Simulation summary

When InP(100)/CuBr(100), fit 2 is calculated with r²SCAN+rVV10, the shortest interatomic distance across the interface is 2.16 Å. We ran r²SCAN+rVV10 on P63/mmc Ti(10-10) on Pmn21 Cu3PSe4(010) and found that its shortest interatomic distance across the interface is 2.36 Å and its interface dipole potential is -0.89 eV. We ran r²SCAN+rVV10 on I4/mmm Mn2Au(001) on Fm-3m NaCl(110) and found that its shortest interatomic distance across the interface is 2.66 Å and its interface dipole potential is 0.882 eV. We ran r²SCAN+rVV10 on P-3m1 TiSe2(0001) on C2/c ZnSiO3(010) and found that its shortest interatomic distance across the interface is 2.75 Å and its interface dipole potential is -0.42 eV. When Ti(0001)/AlP(111)A is calculated with r²SCAN+rVV10, the shortest interatomic distance across the interface is 2.41 Å and the interface dipole potential is -0.11 eV. When Al(100)/RbCl(100) is calculated with r²SCAN+rVV10, the shortest interatomic distance across the interface is 2.43 Å and the interface dipole potential is 1.22 eV. We ran r²SCAN+rVV10 on Nb$_{3}$Au(111)/hexagonal ZnS(0001)A [4H polytype] and found that its shortest interatomic distance across the interface is 2.35 Å and its interface dipole potential is -0.614 eV. When Si(100)/Ge(100), fit 2 is calculated with r²SCAN+rVV10, the shortest interatomic distance across the interface is 2.42 Å. When Hf$_{2}$S(0001)/Mg$_{2}$Ge(111) is calculated with r²SCAN+rVV10, the shortest interatomic distance across the interface is 2.82 Å and the interface dipole potential is 1.66 eV. We ran r²SCAN+rVV10 on ScB$_{12}$(100)/BiOF(001) and found that its shortest interatomic distance across the interface is 1.60 Å. We ran r²SCAN+rVV10 on Au(111)/B$_{4}$C(010) and found that its shortest interatomic distance across the interface is 2.08 Å and its interface dipole potential is 0.738 eV. We ran r²SCAN+rVV10 on ScAl$_{3}$(110)/MoO$_{3}$(100) and found that its shortest interatomic distance across the interface is 1.77 Å and its interface dipole potential is -3.04 eV. When ZrSi$_{2}$(010)/CdTe(110) is calculated with r²SCAN+rVV10, the shortest interatomic distance across the interface is 2.82 Å and the interface dipole potential is -0.91 eV. We ran r²SCAN+rVV10 on MnGa(001)/perovskite CaSnO$_{3}$(010) and found that its shortest interatomic distance across the interface is 2.04 Å. When BaPd(010)/BiCuS$_{2}$(001) is calculated with r²SCAN+rVV10, the shortest interatomic distance across the interface is 2.36 Å and the interface dipole potential is -2.86 eV. When LaRh(010)/Y$_{2}$SiO$_{5}$(10-1) is calculated with r²SCAN+rVV10, the shortest interatomic distance across the interface is 2.40 Å and the interface dipole potential is -0.640 eV. We ran r²SCAN+rVV10 on R-3m Y2C(0001) on R-3m Bi2Te3(0001) and found that its shortest interatomic distance across the interface is 2.91 Å. We ran r²SCAN+rVV10 on Zr$_{3}$Ge(110)/hexagonal MoS$_{2}$(0001) and found that its shortest interatomic distance across the interface is 2.45 Å and its interface dipole potential is -1.14 eV. We ran r²SCAN+rVV10 on P63/mmc Hf(0001) on Fd-3m Si(100) and found that its shortest interatomic distance across the interface is 2.61 Å and its interface dipole potential is 0.03 eV. When NbIr$_{3}$(100)/TiO$_{2}$(112) (I4$_{1}$/amd) is calculated with r²SCAN+rVV10, the shortest interatomic distance across the interface is 1.90 Å and the interface dipole potential is -0.93 eV. We ran r²SCAN+rVV10 on P21212 Pd7Se4(100) on Pmc21 AlGaN2(100) [wurtzite (11-20)] and found that its shortest interatomic distance across the interface is 2.13 Å. When Co$_{2}$MnGa(100)/BaZrO$_{3}$(100) is calculated with r²SCAN+rVV10, the shortest interatomic distance across the interface is 1.93 Å and the interface dipole potential is 0.87 eV. When ZrB$_{2}$(0001)/Zr$_{3}$N$_{4}$(100) is calculated with r²SCAN+rVV10, the shortest interatomic distance across the interface is 2.22 Å and the interface dipole potential is 0.33 eV. We ran r²SCAN+rVV10 on TaRu(101)/Ba$_{2}$ZrO$_{4}$(001) and found that its shortest interatomic distance across the interface is 1.97 Å and its interface dipole potential is 4.32 eV.